Q: What does r²SCAN+U give for CoNaO6WY in No. 4?
A: The absolute local spin moment on Co including SOC is 2.61 μ_B.

Task: estimate the r²SCAN+U result for CoF5Y in No. 15.
Answer: theoretical energy gap 3.97 eV

Q: What does r2SCAN give for Ba3Zn8 in Immm (remark: metallic, and in good metals electrons carry most of the heat)?
A: The B/G is 4.84, the P-wave velocity VP is 2.93 km/s, the sound velocity vT (shear mode) is 1.18 km/s, the Debye velocity is 1.33 km/s, the TD is 135 K and the minimum lattice contribution to the thermal conductivity is 0.34 W/(m K).

Q: What does Boltzmann equation in r²SCAN give for BrI2NaSr in No. 62 (temperature: 300)?
A: The ⟨Γ/ω⟩ (phonon BTE, r2SCAN, 300 K) is 11.90 %.